[HSE06+D3] AlSiAsSe (space group P-3m1): magnetic moment per formula unit = 0.00 μB
[r2SCAN meta-GGA] Ir3Si (space group Cmcm): total magnetic moment per formula unit = 0.00 μB
[r2SCAN+U] AgVO4 (space group P-1): total spin moment = 0.00 μB/formula unit
[r2SCAN meta-GGA] CsGdS4 (space group P4/nbm): total magnetic moment per formula unit = 0.00 μB
[DFT (PBEsol)] Ba2CuMoSe6 (space group I4/m) (remark: another spin order may be lower): net magnetic moment = 1.29 μB/formula unit
[r2SCAN+rVV10] RhBiPo (space group P213): net magnetic moment = 0.00 μB/formula unit
[r2SCAN meta-GGA] CrSO3F (space group Pnma): total magnetic moment = 0.00 μB/formula unit
[HSE06 hybrid DFT] Sr3PbSe2S2 (space group I4/mmm): magnetic moment = 0.00 μB per formula unit
[PBE0] KTeF5 (space group I4mm): total spin moment per formula unit = 0.00 μB
[r2SCAN meta-GGA] Au4MnWO6 (space group P-1) (remark: another spin order may be lower): net magnetic moment per f.u. = 2.60 μ_B
[PBE+U] Mn7Co5O16 (space group C2) (remark: another spin order may be lower): net magnetic moment = 1.99 μB/formula unit
[DFT (PBEsol)] FePd (space group P3m1) (remark: another spin order may be lower): total spin moment = 3.12 μB per formula unit
[r2SCAN meta-GGA] NiPt8 (space group I4/mmm): net magnetic moment per f.u. = 2.84 μ_B
[r2SCAN meta-GGA] PaInPb2 (space group P4/mmm): net magnetic moment = 0.00 μB per formula unit
[r2SCAN+U] CsFeF4 (space group P4/nmm): magnetic moment = 0.00 μB per formula unit
[DFT (PBEsol)] TaVSe5 (space group P2/m) (remark: another spin order may be lower): total magnetic moment per formula unit = 0.64 μB
[r2SCAN+D4] BiSb2Se2 (space group C2/m): magnetic moment = 0.00 μB/formula unit
[r2SCAN+rVV10] C26H32N10NiS2 (space group P-1): total magnetic moment per formula unit = 2.00 μB
[r2SCAN meta-GGA] W3MoS4I4 (space group R3m): total magnetic moment = 0.00 μB per formula unit
[r2SCAN+rVV10] La2FeC (space group Immm): net magnetic moment = 0.00 μB/formula unit
[DFT (PBE)] CrMnTe2 (space group P-3m1): magnetic moment = 7.09 μB per formula unit
[r2SCAN+U] La2NiO4 (space group Immm): total magnetic moment per formula unit = 0.00 μB
[r2SCAN+rVV10] CaMg4Te5 (space group P63/mmc): total spin moment per formula unit = 0.00 μB
[r2SCAN meta-GGA] Sc2IrGe2 (space group C2/m): total magnetic moment = 0.00 μB per formula unit